strontium zinc arsenide (SrZn$_3$As$_3$) (P6$_3$/m, #176); r²SCAN+rVV10; resistivity × MFP, worst axis: 45.7 ×10⁻¹⁶ Ω m²
gallium ruthenium oxide (Ga$_2$RuO$_5$) (R-3m, #166); r2SCAN meta-GGA (remark: the magnetic order is undecided); highest magnetic moment on any atom: 1.11 μ_B; μ_0M_s: 0.00 T; magnitude of the spin polarisation P at the Fermi energy: 0.00 %
calcium zinc arsenide (CaZnAs) (C2/m, #12); HSE06 + SOC; electrical conductivity per relaxation time σ/τ of the undoped material at 600 K: 0.0034 ×10¹⁸ per Ω m s; electrical conductivity per relaxation time σ/τ of the undoped material at 900 K: 0.075 ×10¹⁸ per Ω m s
cubic K2PtBr6 (Fm-3m), holes; HSE06 + SOC; thermopower S with 1e+18 carriers/cm³ at 300 K: 635 μV/K; thermopower S with 1e+19 carriers/cm³ at 300 K: 438 μV/K; thermopower S with 1e+20 carriers/cm³ at 300 K: 255 μV/K
trigonal SiO$_2$ (01-11)/Xe (110) interface; r²SCAN+rVV10; minimum interfacial distance: 3.35 angstrom
La-Ga-Al compound LaGaAl$_2$ (Ama2, #40); r2SCAN meta-GGA; calculated band-gap energy: 0.00 eV
4Ha-niobium diselenide; r²SCAN+rVV10; spin polarisation at the Fermi level: -46 %
gold aluminum selenide (AuAlSe$_2$) (Ibam, #72), bromine substituting for selenium (BrSe); r²SCAN+rVV10 with HSE06 band edges; charge-state transition level (+/-) referenced to the VBM: 0.78 eV; charge-state transition level (+/-) under the CBM: 1.26 eV
NaLa(CO$_3$)$_2$ (Pmc2$_1$, #26); r2SCAN meta-GGA; elastic shear modulus: 33.5 GPa; E-modulus: 87.8 GPa; lateral contraction ratio ν: 0.31; ρ$_{calc}$: 3.91 g cm⁻³; K: 75.8 GPa; universal anisotropy: 0.64
Hf2Pt2Se7Te (P3m1), at 4 GPa; r²SCAN+rVV10; V/N: 22.0 Å³ per atom
calcium nitride bromide(10-14) surface (R-3m, #166), terminated by Ca over NBr; r2SCAN meta-GGA; calculated band gap energy at the crystal face: 2.66 eV
CaCo2Ge2 (I4/mmm), (105) surface; r2SCAN meta-GGA; surface energy per unit area: 1.25 J m⁻²